First-principles data

* Zr2N2S (space group P-3m1), at 300 K: r²SCAN frequency below which phonons contribute 50% of κL 114 cm⁻¹, frequency below which phonons contribute 90% of κL 228 cm⁻¹
* tetragonal Ni2WSe4 (space group I-42m), temp. 600 K: r²SCAN+rVV10 frequency below which phonons contribute 50% of κL 40 cm⁻¹, frequency below which phonons contribute 90% of κL 98 cm⁻¹
* trigonal Li3GdP2 (space group P-3m1), temp. 600 K: r²SCAN frequency below which phonons contribute 50% of κL 56 cm⁻¹, frequency below which phonons contribute 90% of κL 220 cm⁻¹
* monoclinic GaNbO4 (space group C2/m), temp. 300 K: r²SCAN frequency below which phonons contribute 50% of κL 67 cm⁻¹, frequency below which phonons contribute 90% of κL 248 cm⁻¹
* cubic YB12 (space group Fm-3m), temp. 600 K: r²SCAN frequency below which phonons contribute 50% of κL 232 cm⁻¹, frequency below which phonons contribute 90% of κL 574 cm⁻¹
* hexagonal Na6MnTe4 (space group P63mc), temp. 300 K: r²SCAN+rVV10 frequency below which phonons contribute 50% of κL 24 cm⁻¹, frequency below which phonons contribute 90% of κL 60 cm⁻¹
* CoFeO(PO4) (space group Pnma), at 300 K: r²SCAN+U frequency below which phonons contribute 50% of κL 65 cm⁻¹, frequency below which phonons contribute 90% of κL 217 cm⁻¹
* orthorhombic Ba2YAlS5 (space group Cmc21), temp. 300 K: r²SCAN+rVV10 frequency below which phonons contribute 50% of κL 43 cm⁻¹, frequency below which phonons contribute 90% of κL 140 cm⁻¹